Crystal  Symmetry  Case  Functional  Result
TlCuSe  P4/nmm  sheet, 2 layers  HSE06  surface ionization energy 3.22 eV
SrHgGeSe4  Ama2  (100) surface, ending in half a plane of Sr over Se  r2SCAN+rVV10  computed gap at face 1.44 eV